Computed values

Q: What does r2SCAN give for the Sc(Al)-S(N) complex in wurtzite AlN?
A: The relative energy of the most stable configuration found at 3.08 Å separation (q = +1, closest pair set to zero) is -0.23 eV, the relative energy of the most stable configuration found at 3.64 Å separation (q = +1, closest pair set to zero) is -0.07 eV and the relative energy of the most stable configuration found at 4.37 Å separation (q = +1, closest pair set to zero) is 0.10 eV.

Task: estimate the r2SCAN result for the Mg(Hf)-Ca(Hf) complex in monoclinic HfO2 (remark: Ca_Hf–Mg_Hf(-4) may not be converged).
Answer: relative energy of the most stable configuration found at 4.54 Å separation (q = -4, closest pair set to zero) -0.13 eV

Q: What does r2SCAN give for the Hf(Al)-F(O) complex in α-Al2O3?
A: The relative energy of the most stable configuration found at 3.22 Å separation (q = +2, closest pair set to zero) is -0.18 eV, the relative energy of the most stable configuration found at 3.43 Å separation (q = +2, closest pair set to zero) is -0.19 eV, the relative energy of the most stable configuration found at 3.56 Å separation (q = +2, closest pair set to zero) is -0.20 eV, the relative energy of the most stable configuration found at 3.86 Å separation (q = +2, closest pair set to zero) is -0.19 eV, the relative energy of the most stable configuration found at 4.16 Å separation (q = +2, closest pair set to zero) is -0.25 eV and the relative energy of the most stable configuration found at 4.33 Å separation (q = +2, closest pair set to zero) is -0.26 eV.

Task: estimate the r2SCAN result for the Li(Ga)-C(Ga) complex in hexagonal GaN.
Answer: relative energy of the most stable configuration found at 4.5 Å separation (q = -1, closest pair set to zero) 0.77 eV

Task: estimate the r2SCAN result for Al on Si's site next to Mg on Si's site in beta-Si3N4 (P63/m).
Answer: relative energy of the most stable configuration found at 3.89 Å separation (q = -3, closest pair set to zero) -0.67 eV

Q: What does r2SCAN give for N on S's site next to a vacancy of W in 2H-WS2 (P63/mmc)?
A: The relative energy of the most stable configuration found at 3.96 Å separation (q = -1, closest pair set to zero) is -0.45 eV and the relative energy of the most stable configuration found at 5.06 Å separation (q = -1, closest pair set to zero) is -0.76 eV.

Q: What does r2SCAN give for the F(O)-F(O) complex in wurtzite ZnO (P6_3mc)?
A: The relative energy of the most stable configuration found at 4.56 Å separation (q = +2, closest pair set to zero) is -0.18 eV.